Computed values

When NaVTe2 (C2/m) is calculated with r²SCAN+rVV10, the ΔH_f is -0.78 eV per atom.